{"formula": "anatase-type ZrO2", "sg": "I41/amd", "xc": "DFT-LDA", "me* [m_0]": 0.60}